DFT results

Within revTPSS, Pb₃Ge₃Si₂ (R3m) is found to have a density of states within about 0.2 eV of the Fermi level of 0.296 states/eV per atom.
Within AM05, CoPt₂Ge₄ (C2/m) is found to have a density of states within about 0.2 eV of the Fermi level of 0.342 states/eV per atom.
Fe₅Pt₄Ni (P4/mmm) (-1.5% uniaxial strain along [001]) was studied in hybrid DFT (HSE06), where its density of states within about 0.2 eV of the Fermi level equals 0.357 states/eV per atom, its spin polarisation near the Fermi level equals -45.22 %, its largest spin moment on one atom equals 3.521 μB and its uniaxial stress, positive in tension equals -3.017 GPa.
Within DFT (r2SCAN), TiMoCo₆ (P6̄m2) is found to have a density of states within about 0.2 eV of the Fermi level of 0.799 states/eV per atom.